Calculated properties

Ni2Nd2S(01-15) in R-3m, rhombohedral by r²SCAN -> adsorption energy of intact N2 (r²SCAN) -0.80 eV